First-principles data

r2SCAN+D4 predicts that Th₂CeO₆ (space group No. 71) has a unit-cell volume (Z = 2) of 254.8 Å³.
r²SCAN gives Ti2IrSi2 (space group P4/mbm) a cell volume V (Z = 2) of 145.7 Å³.
GGA-PBEsol gives 2H-gallium(III) antimonide a cell volume of 114.0 Å³ and a number of atoms in the cell of 4.
r2SCAN+rVV10 gives PbSi₃ (space group No. 12) a cell volume of 385.8 Å³ and a number of formula units Z of 4.
PET-OMat-S (machine-learned potential) predicts that RbAgCuBr₄ (space group No. 119) has a unit cell volume (Z = 2) of 517.5 Å³.
r²SCAN predicts that YPdNiIn (space group No. 216) has a cell volume V of 290.1 Å³ and a number of atoms in the cell of 16.
r2SCAN+rVV10 gives InNbO₃ (space group No. 29) a unit cell volume of 285.4 Å³ and a number of formula units Z of 4.
LDA gives Ir₂PdNiSiGe₃ (space group No. 6) a unit-cell volume of 115.8 Å³ and a number of formula units Z of 1.
PET-MAD-S 1.6 (machine-learned potential) predicts that Ti₄VN₅ (space group No. 71) has a unit-cell volume of 187.1 Å³ and a number of atoms in the cell of 20.
GGA-PBEsol gives HfZr3N2 (space group Amm2) a unit-cell volume (12 atoms) of 186.8 Å³.
r²SCAN gives In₅Os(BO₃)₆ (space group No. 2) a conventional cell volume (Z = 1) of 309.3 Å³ and a volume per atom of 10.31 Å³.
SevenNet-l3i5 (machine-learned potential) gives RbGeO (space group No. 139) a unit cell volume (Z = 4) of 407.4 Å³.
PET-MAD-S 1.6 (machine-learned potential) gives ordered AlP₀.₆Sb₀.₄ (space group No. 160) a conventional cell volume (hexagonal axes) of 716.3 Å³ and a number of atoms in the cell of 30.
r²SCAN gives SrCa₄Cu₂N₄ (space group No. 130) a cell volume V of 810.9 Å³ and a number of atoms in the cell of 44.
r²SCAN gives LiBiS₂ (space group No. 166) a unit cell volume (hexagonal axes, Z = 3) of 256.7 Å³.
HSE gives Hf₂GeO₆ (space group No. 88) a unit cell volume (72 atoms) of 765.4 Å³.